First-principles data

Crystal; Space group; Functional; Remark; Result
CsMg4P3; P4/mmm; rSCAN; -; m_e* 0.36 m_0
crystalline Ti3VN4 gate electrode on a-ZrO2; -; DFT (r2SCAN); a learned potential made the glass; "vacuum work function of the separated metal slab 2.780 eV; unrelaxed W_sep 1.781 J/m²"